Simulation summary

| compound | space group | system | functional | remark | substitution energy [eV] |
|---|---|---|---|---|---|
| AlTaC2 | P3m1 | Ge substituting for Al, 1 in 9 | GGA-PBEsol | - | 1.74 |
| Re3SnS4Te4 | R3m | Se substituting for S (next to 3 Re), 1 in 16 | rev-vdW-DF2 | doubtful: it includes the strain energy of another functional's geometry | 0.59 |
| PtIr3Ca2Si4 | C222, no. 21 | substitutional Mn impurity at the Ir site (4-fold site), substituted fraction x = 1/9 | HSE | doubtful | 1.62 |
| platinum monoboride (PtB) | R-3m, no. 166 | substitutional Ga impurity at the B site, substituted fraction x = 1/14 | HSE | - | 0.83 |
| Rh5InAl4 | P4/mmm | Tl substituting for Al (site 1 of 2), 1 in 16 | OFR2 | doubtful: it includes the strain energy of another functional's geometry | 3.43 |
| InNb3 | Pm-3n, no. 223 | substitutional Ni impurity at the In site, substituted fraction x = 1/8 | PET-OMat-S (machine-learned potential) | - | -0.21 |
| ordered Ge0.125Si0.875 | P1, no. 1 | substitutional Al impurity at the Si site (site 6 of 14), substituted fraction x = 1/28 | GGA-PBEsol | doubtful | 0.74 |
| ordered Ge0.75Si0.25C | Pm, no. 6 | substitutional Ga impurity at the Si site, substituted fraction x = 1/4 | DFT-LDA | doubtful: it includes the strain energy of another functional's geometry | -0.02 |
| vanadium disilicide (VSi2) | P3212, no. 153 | substitutional Zn impurity at the Si site, substituted fraction x = 1/18 | GGA-PBEsol | - | 1.14 |
| Pd6MnSc | P4/mmm, no. 123 | substitutional Ti impurity at the Mn site, substituted fraction x = 1/4 | GGA-PBEsol | - | -2.09 |